Within r2SCAN with HSE06 band edges, the point defect Mg_Al in Cu2InAlS4 (I-4, no. 82) is found to have an unpaired electron number in the q = 0 state of 1 and an unpaired electron number in the q = -1 state of 0.00.

Se vacancy in K2ThSeS2 (C2/m) was studied in r2SCAN+rVV10 with HSE06 band edges (remark: further charges may be stable), where its unpaired electron number in the q = +2 state equals 0.00, its unpaired electron number in the q = +1 state equals 1 and its unpaired electron number in the q = 0 state equals 0.00.